{"formula": "NH4MoO6I", "sg": "Pna2_1, no. 33", "xc": "r2SCAN+U", "principal EFG component Vzz at the N site [×10²¹ V/m²]": 0.44, "EFG asymmetry parameter η at the N site": 0.32, "magnitude of the N quadrupole coupling constant [MHz]": 0.219, "N NQR frequency ν_NQR (highest line) [MHz]": 0.182, "principal EFG component Vzz at the Mo site [×10²¹ V/m²]": 8.04, "EFG asymmetry parameter η at the Mo site": 0.51}
{"formula": "La3PdAg2In3", "sg": "P-62m", "xc": "r²SCAN", "principal EFG component Vzz at the La site [×10²¹ V/m²]": 6.08, "EFG asymmetry parameter η at the La site": 0.04, "magnitude of the La quadrupole coupling constant [MHz]": 30.3, "La NQR frequency ν_NQR (highest line) [MHz]": 6.48, "principal EFG component Vzz at the Pd site [×10²¹ V/m²]": -2.89, "EFG asymmetry parameter η at the Pd site": 0.00}
{"formula": "Ba3RuN3", "sg": "P63/m", "xc": "r²SCAN", "principal EFG component Vzz at the Ba site [×10²¹ V/m²]": 10.8, "EFG asymmetry parameter η at the Ba site": 0.05, "magnitude of the Ba quadrupole coupling constant [MHz]": 61.8, "Ba NQR frequency ν_NQR (highest line) [MHz]": 30.9, "principal EFG component Vzz at the Ru site [×10²¹ V/m²]": 2.78, "EFG asymmetry parameter η at the Ru site": 0.00}
{"formula": "C6H4IN3", "sg": "Cmce, no. 64", "xc": "r2SCAN+rVV10", "principal EFG component Vzz at the I site [×10²¹ V/m²]": 131, "EFG asymmetry parameter η at the I site": 0.05, "magnitude of the I quadrupole coupling constant [MHz]": 2183, "I NQR frequency ν_NQR (highest line) [MHz]": 654}
{"formula": "C10H16O4S2", "sg": "P-1, no. 2", "xc": "r2SCAN+rVV10", "principal EFG component Vzz at the S site [×10²¹ V/m²]": -27.4, "EFG asymmetry parameter η at the S site": 0.63, "magnitude of the S quadrupole coupling constant [MHz]": 46.0, "S NQR frequency ν_NQR (highest line) [MHz]": 24.5}
{"formula": "SnPt6Y2", "sg": "C2/m, no. 12", "xc": "r²SCAN", "principal EFG component Vzz at the Y site [×10²¹ V/m²]": 3.82, "EFG asymmetry parameter η at the Y site": 0.01, "principal EFG component Vzz at the Sn site [×10²¹ V/m²]": -15.3, "EFG asymmetry parameter η at the Sn site": 0.11}
{"formula": "MgCuCeS3", "sg": "P2_1/m, no. 11", "xc": "r²SCAN", "principal EFG component Vzz at the Cu site [×10²¹ V/m²]": 0.64, "EFG asymmetry parameter η at the Cu site": 0.14, "magnitude of the Cu quadrupole coupling constant [MHz]": 3.41, "Cu NQR frequency ν_NQR (highest line) [MHz]": 1.71, "principal EFG component Vzz at the Mg site [×10²¹ V/m²]": -0.49, "EFG asymmetry parameter η at the Mg site": 0.38}
{"formula": "Au4YSi2", "sg": "Cmmm, no. 65", "xc": "r²SCAN", "principal EFG component Vzz at the Y site [×10²¹ V/m²]": -2.65, "EFG asymmetry parameter η at the Y site": 0.09}
{"formula": "Ga2Ag4Mg3", "sg": "C2/m, no. 12", "xc": "r²SCAN", "principal EFG component Vzz at the Ga site [×10²¹ V/m²]": 8.70, "EFG asymmetry parameter η at the Ga site": 0.03, "magnitude of the Ga quadrupole coupling constant [MHz]": 36.0, "Ga NQR frequency ν_NQR (highest line) [MHz]": 18.0}
{"formula": "Ni2HfSi3", "sg": "I4/mmm, no. 139", "xc": "r²SCAN", "principal EFG component Vzz at the Hf site [×10²¹ V/m²]": 3.83, "EFG asymmetry parameter η at the Hf site": 0.00, "magnitude of the Hf quadrupole coupling constant [MHz]": 312, "Hf NQR frequency ν_NQR (highest line) [MHz]": 66.9}
{"formula": "Pa3N4Se", "sg": "P4/mmm, no. 123", "xc": "r²SCAN", "principal EFG component Vzz at the N site [×10²¹ V/m²]": 0.48, "EFG asymmetry parameter η at the N site": 0.95, "magnitude of the N quadrupole coupling constant [MHz]": 0.236, "N NQR frequency ν_NQR (highest line) [MHz]": 0.233, "principal EFG component Vzz at the Se site [×10²¹ V/m²]": -4.58, "EFG asymmetry parameter η at the Se site": 0.00}
{"formula": "PdBaGeSi2", "sg": "I4mm, no. 107", "xc": "r²SCAN", "principal EFG component Vzz at the Ba site [×10²¹ V/m²]": 1.72, "EFG asymmetry parameter η at the Ba site": 0.00, "magnitude of the Ba quadrupole coupling constant [MHz]": 9.81, "Ba NQR frequency ν_NQR (highest line) [MHz]": 4.90, "principal EFG component Vzz at the Ge site [×10²¹ V/m²]": -4.45, "EFG asymmetry parameter η at the Ge site": 0.00}
{"formula": "Ag2Na3RbSb2", "sg": "Pm, no. 6", "xc": "r2SCAN+rVV10", "principal EFG component Vzz at the Rb site [×10²¹ V/m²]": -3.38, "EFG asymmetry parameter η at the Rb site": 0.28, "magnitude of the Rb quadrupole coupling constant [MHz]": 10.9, "Rb NQR frequency ν_NQR (highest line) [MHz]": 5.53, "principal EFG component Vzz at the Ag site [×10²¹ V/m²]": -17.8, "EFG asymmetry parameter η at the Ag site": 0.36}
{"formula": "In4Mg4Sr", "sg": "P4_2/nmc, no. 137", "xc": "r²SCAN", "principal EFG component Vzz at the Sr site [×10²¹ V/m²]": -2.54, "EFG asymmetry parameter η at the Sr site": 0.00, "magnitude of the Sr quadrupole coupling constant [MHz]": 18.7, "Sr NQR frequency ν_NQR (highest line) [MHz]": 3.12, "principal EFG component Vzz at the Mg site [×10²¹ V/m²]": 0.61, "EFG asymmetry parameter η at the Mg site": 0.47}
{"formula": "Tl2TiW3O12", "sg": "R-3m", "xc": "r²SCAN", "principal EFG component Vzz at the Tl site [×10²¹ V/m²]": 0.23, "EFG asymmetry parameter η at the Tl site": 0.00, "principal EFG component Vzz at the Ti site [×10²¹ V/m²]": -0.75, "EFG asymmetry parameter η at the Ti site": 0.00, "magnitude of the Ti quadrupole coupling constant [MHz]": 4.47, "Ti NQR frequency ν_NQR (highest line) [MHz]": 0.959}
{"formula": "Ni3LiNa2O6", "sg": "P-1, no. 2", "xc": "r2SCAN+U", "principal EFG component Vzz at the Na site [×10²¹ V/m²]": -1.06, "EFG asymmetry parameter η at the Na site": 0.68, "magnitude of the Na quadrupole coupling constant [MHz]": 2.67, "Na NQR frequency ν_NQR (highest line) [MHz]": 1.43, "principal EFG component Vzz at the Li site [×10²¹ V/m²]": 0.12, "EFG asymmetry parameter η at the Li site": 0.77}
{"formula": "AgCa2Si", "sg": "R3m, no. 160", "xc": "r2SCAN+rVV10", "principal EFG component Vzz at the Ag site [×10²¹ V/m²]": 18.9, "EFG asymmetry parameter η at the Ag site": 0.00, "principal EFG component Vzz at the Si site [×10²¹ V/m²]": 1.23, "EFG asymmetry parameter η at the Si site": 0.00}
{"formula": "Al2CuAsSe2", "sg": "I-4m2, no. 119", "xc": "r²SCAN", "principal EFG component Vzz at the Cu site [×10²¹ V/m²]": -1.40, "EFG asymmetry parameter η at the Cu site": 0.00, "magnitude of the Cu quadrupole coupling constant [MHz]": 7.43, "Cu NQR frequency ν_NQR (highest line) [MHz]": 3.71, "principal EFG component Vzz at the Al site [×10²¹ V/m²]": -0.84, "EFG asymmetry parameter η at the Al site": 0.42}
{"formula": "IrRh9Mg2", "sg": "P4/mmm, no. 123", "xc": "r²SCAN", "principal EFG component Vzz at the Mg site [×10²¹ V/m²]": 0.15, "EFG asymmetry parameter η at the Mg site": 0.00, "magnitude of the Mg quadrupole coupling constant [MHz]": 0.731, "Mg NQR frequency ν_NQR (highest line) [MHz]": 0.219}
{"formula": "In5Ag4Ca2", "sg": "Immm, no. 71", "xc": "r²SCAN", "principal EFG component Vzz at the Ca site [×10²¹ V/m²]": 1.98, "EFG asymmetry parameter η at the Ca site": 0.07, "magnitude of the Ca quadrupole coupling constant [MHz]": 1.95, "Ca NQR frequency ν_NQR (highest line) [MHz]": 0.418, "principal EFG component Vzz at the Ag site [×10²¹ V/m²]": -4.48, "EFG asymmetry parameter η at the Ag site": 0.49}
{"formula": "Li2RbIBr2", "sg": "P2_1/m, no. 11", "xc": "r2SCAN+rVV10", "principal EFG component Vzz at the Rb site [×10²¹ V/m²]": 1.09, "EFG asymmetry parameter η at the Rb site": 0.29, "magnitude of the Rb quadrupole coupling constant [MHz]": 3.52, "Rb NQR frequency ν_NQR (highest line) [MHz]": 1.79, "principal EFG component Vzz at the Li site [×10²¹ V/m²]": -0.097, "EFG asymmetry parameter η at the Li site": 0.84}
{"formula": "Ag4AuIn", "sg": "C2/m", "xc": "r²SCAN", "principal EFG component Vzz at the In site [×10²¹ V/m²]": 1.90, "EFG asymmetry parameter η at the In site": 0.83, "magnitude of the In quadrupole coupling constant [MHz]": 35.5, "In NQR frequency ν_NQR (highest line) [MHz]": 5.58}
{"formula": "sibirskite (CaBO3H)", "xc": "r²SCAN", "principal EFG component Vzz at the Ca site [×10²¹ V/m²]": -1.94, "EFG asymmetry parameter η at the Ca site": 0.51, "magnitude of the Ca quadrupole coupling constant [MHz]": 1.91, "Ca NQR frequency ν_NQR (highest line) [MHz]": 0.399, "principal EFG component Vzz at the H site [×10²¹ V/m²]": 2.33, "EFG asymmetry parameter η at the H site": 0.14}
{"formula": "TiCu5In2", "sg": "P4/mmm", "xc": "r²SCAN", "principal EFG component Vzz at the Ti site [×10²¹ V/m²]": -1.47, "EFG asymmetry parameter η at the Ti site": 0.48, "magnitude of the Ti quadrupole coupling constant [MHz]": 8.75, "Ti NQR frequency ν_NQR (highest line) [MHz]": 1.83}